{"compound": "monoclinic Zr2FeSi2", "space_group": "C2/m", "system": "(010) surface, 3.9 Å film", "method": "PBEsol+DMFT", "coefficient of the T-linear term in the electronic heat capacity [mJ/(mol K²)]": 12.540}
{"compound": "rhombohedral Fe3CoSi4", "space_group": "R3", "system": "+3.6% biaxial strain in the (0001) plane", "method": "PBEsol+DMFT", "coefficient of the T-linear term in the electronic heat capacity [mJ/(mol K²)]": 46.376}
{"compound": "Pt7Ni", "space_group": "I4/mmm", "method": "PBEsol+DMFT", "remark": "not the ground state", "coefficient of the T-linear term in the electronic heat capacity [mJ/(mol K²)]": 31.848}
{"compound": "tetragonal V2CO", "space_group": "I4_1/amd", "system": "on the lattice of Ti2CO", "method": "PBEsol+DMFT", "coefficient of the T-linear term in the electronic heat capacity [mJ/(mol K²)]": 21.160}
{"compound": "tetragonal Pd2Pt2Al", "space_group": "I4/mmm", "system": "+2% uniaxial strain along [100]", "method": "PBEsol+DMFT", "coefficient of the T-linear term in the electronic heat capacity [mJ/(mol K²)]": 11.850}
{"compound": "MoSi5Ge6", "space_group": "P3m1", "method": "PBEsol+DMFT", "coefficient of the T-linear term in the electronic heat capacity [mJ/(mol K²)]": 8.50}
{"compound": "orthorhombic NbV2C", "space_group": "Cmcm", "method": "PBEsol+DMFT", "coefficient of the T-linear term in the electronic heat capacity [mJ/(mol K²)]": 5.580}
{"compound": "orthorhombic TiSn", "space_group": "Pnma", "method": "PBEsol+DMFT", "coefficient of the T-linear term in the electronic heat capacity [mJ/(mol K²)]": 1.358}
{"compound": "tetragonal SrRh4P3", "space_group": "P4/mmm", "method": "PBEsol+DMFT", "coefficient of the T-linear term in the electronic heat capacity [mJ/(mol K²)]": 6.320}
{"compound": "trigonal Co3Pt2", "space_group": "P-3m1", "system": "-0.75% biaxial strain in the (0001) plane", "method": "PBEsol+DMFT", "coefficient of the T-linear term in the electronic heat capacity [mJ/(mol K²)]": 85.65}
{"compound": "tetragonal LaRhNiSnSb", "space_group": "P4/nmm", "system": "-1% biaxial strain in the (100) plane", "method": "PBEsol+DMFT", "coefficient of the T-linear term in the electronic heat capacity [mJ/(mol K²)]": 7.910}
{"compound": "monoclinic Ir2Co", "space_group": "C2/m", "system": "(100) surface, 14.0 Å film", "method": "PBEsol+DMFT", "coefficient of the T-linear term in the electronic heat capacity [mJ/(mol K²)]": 22.977}
{"compound": "tetragonal Lu2CuO4", "space_group": "I4/mmm", "method": "PBEsol+DMFT", "coefficient of the T-linear term in the electronic heat capacity [mJ/(mol K²)]": 3.633}
{"compound": "tetragonal TiZrBi", "space_group": "I4/mmm", "method": "PBEsol+DMFT", "coefficient of the T-linear term in the electronic heat capacity [mJ/(mol K²)]": 12.711}
{"compound": "orthorhombic Fe3GaN", "space_group": "Cmcm", "system": "+1.5% biaxial strain in the (001) plane", "method": "PBEsol+DMFT", "coefficient of the T-linear term in the electronic heat capacity [mJ/(mol K²)]": 109.80}
{"compound": "tetragonal RuNi8", "space_group": "I4/mmm", "method": "PBEsol+DMFT", "coefficient of the T-linear term in the electronic heat capacity [mJ/(mol K²)]": 86.652}
{"compound": "orthorhombic ZrTaReMoS8", "space_group": "Pmm2", "method": "PBEsol+DMFT", "coefficient of the T-linear term in the electronic heat capacity [mJ/(mol K²)]": 9.13}
{"compound": "tetragonal Zr4CoPd", "space_group": "P4/mmm", "method": "PBEsol+DMFT", "coefficient of the T-linear term in the electronic heat capacity [mJ/(mol K²)]": 18.900}
{"compound": "orthorhombic WMoRuCo5", "space_group": "Amm2", "method": "PBEsol+DMFT", "coefficient of the T-linear term in the electronic heat capacity [mJ/(mol K²)]": 25.560}
{"compound": "monoclinic BaRh2Zn", "space_group": "C2/m", "method": "PBEsol+DMFT", "coefficient of the T-linear term in the electronic heat capacity [mJ/(mol K²)]": 6.556}
{"compound": "WMo2CrN4", "space_group": "P-6m2", "system": "(11-20) surface, 4.2 Å film", "method": "PBEsol+DMFT", "coefficient of the T-linear term in the electronic heat capacity [mJ/(mol K²)]": 15.464}
{"compound": "AlB2-type TiB2", "method": "PBEsol+DMFT", "coefficient of the T-linear term in the electronic heat capacity [mJ/(mol K²)]": 1.143, "observed": "Sommerfeld coefficient = 1.401 mJ/(mol K²)"}
{"compound": "LaRhGa5", "space_group": "P4/mmm", "method": "PBEsol+DMFT", "coefficient of the T-linear term in the electronic heat capacity [mJ/(mol K²)]": 4.935}
{"compound": "Y2Ni2Cu", "space_group": "Immm", "method": "PBEsol+DMFT", "coefficient of the T-linear term in the electronic heat capacity [mJ/(mol K²)]": 7.610}